DFT results

Within r²SCAN+rVV10, Li2NbBr6 (R-3) is found to have a nearest-neighbour Nb–Br distance of 2.59 Å and a nearest-neighbour Li–Br distance of 2.70 Å.

Within r²SCAN+rVV10, CeNaCsBr6 (P-31c, #163) is found to have a nearest-neighbour Ce–Br distance of 2.79 Å, a nearest-neighbour Na–Br distance of 2.92 Å and a nearest-neighbour Cs–Br distance of 3.56 Å.

NiAs-type beryllium telluride was studied in r²SCAN, where its nearest-neighbour Be–Te distance equals 2.69 Å.

GaNiHf4 (P4/mcc, #124) was studied in r²SCAN, where its minimum Ga–Ga interatomic distance equals 2.62 Å, its minimum Ni–Ni interatomic distance equals 2.62 Å and its nearest-neighbour Hf–Ni distance equals 2.72 Å.

BaAuCmSe3 (Cmcm) was studied in r²SCAN+rVV10, where its nearest-neighbour Au–Se distance equals 2.59 Å, its dNN(Cm–Se) equals 2.92 Å and its nearest-neighbour Ba–Se distance equals 3.23 Å.

Cu2Sr3Ge3 (Cmcm, #63) was studied in r²SCAN, where its minimum Ge–Ge interatomic distance equals 2.46 Å, its nearest-neighbour Cu–Ge distance equals 2.47 Å, its nearest-neighbour Sr–Cu distance equals 3.14 Å and its nearest-neighbour Sr–Ge distance equals 3.14 Å.

CsPu(SO4)2 (R-3) was studied in r²SCAN+U, where its nearest-neighbour S–O distance equals 1.45 Å, its nearest-neighbour Pu–O distance equals 2.37 Å and its nearest-neighbour Cs–O distance equals 3.18 Å.

LiH2PO4 (monolithium phosphate) (Pna21, #33) was studied in r²SCAN, where its nearest-neighbour H–O distance equals 0.99 Å, its nearest-neighbour P–O distance equals 1.50 Å and its nearest-neighbour Li–O distance equals 1.93 Å.

Within r²SCAN, Ra2Fe2OSe2F2 (I4/mmm) is found to have a nearest-neighbour Fe–O distance of 2.11 Å, a nearest-neighbour Ra–F distance of 2.70 Å and a nearest-neighbour Fe–Se distance of 2.73 Å.

Within r²SCAN+rVV10, C28H32ClCuN8S4 (I-4, #82) is found to have a nearest-neighbour Cu–S distance of 2.29 Å.

Au4Nb (I4/mmm, #139) was studied in r²SCAN, where its nearest-neighbour Nb–Au distance equals 2.87 Å and its minimum Au–Au interatomic distance equals 2.92 Å.

CuSr2S3 (Immm, #71) was studied in r²SCAN, where its nearest-neighbour Cu–S distance equals 2.30 Å and its nearest-neighbour Sr–S distance equals 2.98 Å.

Ba2SrPt9 (R-3m) was studied in r²SCAN, where its minimum Pt–Pt interatomic distance equals 2.67 Å, its nearest-neighbour Sr–Pt distance equals 3.20 Å and its nearest-neighbour Ba–Pt distance equals 3.22 Å.

Within r²SCAN, CuPt6W (P4/mmm, #123) is found to have a minimum Pt–Pt interatomic distance of 2.74 Å, a nearest-neighbour W–Pt distance of 2.74 Å and a nearest-neighbour Pt–Cu distance of 2.76 Å.

Li2V2Se3S (P3m1) was studied in r²SCAN, where its nearest-neighbour V–S distance equals 2.46 Å, its nearest-neighbour V–Se distance equals 2.54 Å, its nearest-neighbour Li–S distance equals 2.58 Å and its nearest-neighbour Li–Se distance equals 2.66 Å.

Within r²SCAN, ZrScSe2 (Imm2, #44) is found to have a nearest-neighbour Sc–Se distance of 2.73 Å and a nearest-neighbour Zr–Se distance of 2.73 Å.

Within r²SCAN+rVV10, Cs4Ge2S7 (C2/c, #15) is found to have a minimum S–S interatomic distance of 2.06 Å, a nearest-neighbour Ge–S distance of 2.16 Å and a nearest-neighbour Cs–S distance of 3.48 Å.

Ni2CoCa2As3 (Immm, #71) was studied in r²SCAN, where its nearest-neighbour Ni–As distance equals 2.25 Å, its nearest-neighbour Co–As distance equals 2.30 Å, its nearest-neighbour Ca–As distance equals 3.01 Å and its nearest-neighbour Ca–Ni distance equals 3.08 Å.

Within r²SCAN+rVV10, MgYCsSe3 (Cmcm, #63) is found to have a nearest-neighbour Mg–Se distance of 2.52 Å, a nearest-neighbour Y–Se distance of 2.89 Å and a nearest-neighbour Cs–Se distance of 3.62 Å.

Within r²SCAN, VCaLiO4 (Cmcm, #63) is found to have a nearest-neighbour V–O distance of 1.69 Å, a nearest-neighbour Li–O distance of 2.04 Å and a nearest-neighbour Ca–O distance of 2.33 Å.

C11H13N5 (C2/c) was studied in r²SCAN+rVV10, where its nearest-neighbour H–N distance equals 1.02 Å, its nearest-neighbour C–H distance equals 1.08 Å and its nearest-neighbour C–N distance equals 1.30 Å.

Within r²SCAN+rVV10, AgLaSrTe3 (C2/m, #12) is found to have a nearest-neighbour Ag–Te distance of 2.85 Å, a nearest-neighbour La–Te distance of 3.19 Å and a nearest-neighbour Sr–Te distance of 3.32 Å.

Within r²SCAN, Bi2MgSc6 (P-62m, #189) is found to have a nearest-neighbour Sc–Mg distance of 2.91 Å and a nearest-neighbour Sc–Bi distance of 2.97 Å.

TcTl2KBr8 (P2/m, #10) was studied in r²SCAN+rVV10, where its nearest-neighbour Tc–Br distance equals 2.49 Å, its nearest-neighbour Tl–Br distance equals 2.99 Å and its nearest-neighbour K–Br distance equals 3.33 Å.

RuZnTeO6 (P42nm, #102) was studied in r²SCAN, where its nearest-neighbour Te–O distance equals 1.94 Å, its nearest-neighbour Ru–O distance equals 1.97 Å and its nearest-neighbour Zn–O distance equals 2.03 Å.

Within r²SCAN, GaAu5Ag6 (Immm, #71) is found to have a nearest-neighbour Au–Ga distance of 2.77 Å, a minimum Ag–Ag interatomic distance of 2.85 Å and a minimum Au–Au interatomic distance of 2.88 Å.

Within r²SCAN, SrP3N6H (P21/c, #14) is found to have a nearest-neighbour N–H distance of 1.03 Å, a nearest-neighbour P–N distance of 1.60 Å and a nearest-neighbour Sr–N distance of 2.58 Å.

Y5Os4Si14 (P21/c) was studied in r²SCAN, where its nearest-neighbour Os–Si distance equals 2.33 Å, its minimum Si–Si interatomic distance equals 2.39 Å and its nearest-neighbour Y–Si distance equals 2.97 Å.

Ti2Si (P-62m, #189) was studied in r²SCAN, where its nearest-neighbour Ti–Si distance equals 2.48 Å.

Cu2Mn3TiP6O24 (P1, #1) was studied in r²SCAN+U, where its nearest-neighbour P–O distance equals 1.49 Å, its nearest-neighbour Mn–O distance equals 1.83 Å, its nearest-neighbour Ti–O distance equals 1.85 Å and its nearest-neighbour Cu–O distance equals 1.94 Å.

Within r²SCAN, RuCr2V3 (P4/mmm, #123) is found to have a nearest-neighbour V–Cr distance of 2.53 Å and a nearest-neighbour V–Ru distance of 2.59 Å.

Within r²SCAN+rVV10, SnIn2S5 (P1, #1) is found to have a nearest-neighbour Sn–S distance of 2.35 Å and a nearest-neighbour In–S distance of 2.37 Å.